Compound; Symmetry; Theory; Remark; Result
Mn17Si2C4; P21/m, monoclinic; DFT (r2SCAN); -; stiffness matrix element C46 -10.8 GPa
Cs2PaF7; C2/c, monoclinic; DFT (r2SCAN); -; "stiffness matrix element C44 10.3 GPa; stiffness matrix element C55 19.7 GPa; stiffness matrix element C66 9.6 GPa; stiffness matrix element C15 -4.2 GPa; stiffness matrix element C25 4.9 GPa; stiffness matrix element C35 -3.5 GPa"
SrIrZnGa2; P4/mmm, tetragonal; DFT (r2SCAN); -; "stiffness matrix element C11 229 GPa; stiffness matrix element C12 22.5 GPa; stiffness matrix element C13 14.3 GPa; stiffness matrix element C33 207 GPa; stiffness matrix element C44 9.5 GPa; stiffness matrix element C66 11.3 GPa"
Zr2RhGe2; C2/m, monoclinic; DFT (r2SCAN); -; "stiffness matrix element C11 240 GPa; stiffness matrix element C12 135 GPa; stiffness matrix element C13 105 GPa; stiffness matrix element C22 233 GPa; stiffness matrix element C23 110 GPa; stiffness matrix element C33 246 GPa"
Pd4Cu3; C2/m, monoclinic; DFT (r2SCAN); elastically unstable; "stiffness matrix element C44 -27.3 GPa; stiffness matrix element C55 59.2 GPa; stiffness matrix element C66 15.4 GPa; stiffness matrix element C15 12.6 GPa; stiffness matrix element C25 -5.6 GPa; stiffness matrix element C35 -9.7 GPa"
BaAu2GeSe2S2; C2, monoclinic; r²SCAN+rVV10 and r²SCAN; -; "stiffness matrix element C44 15.0 GPa; stiffness matrix element C55 8.1 GPa; stiffness matrix element C66 14.2 GPa; stiffness matrix element C15 2.0 GPa; stiffness matrix element C25 -6.6 GPa; stiffness matrix element C35 2.9 GPa"
Zr4PtZn; I422; DFT (r2SCAN); -; "stiffness matrix element C11 174 GPa; stiffness matrix element C12 113 GPa; stiffness matrix element C13 99.7 GPa; stiffness matrix element C33 158 GPa; stiffness matrix element C44 35.9 GPa; stiffness matrix element C66 8.0 GPa"
TiCrAs; P-62m, hexagonal; DFT (r2SCAN); -; "stiffness matrix element C11 198 GPa; stiffness matrix element C12 37.7 GPa; stiffness matrix element C13 97.2 GPa; stiffness matrix element C33 224 GPa; stiffness matrix element C44 85.2 GPa"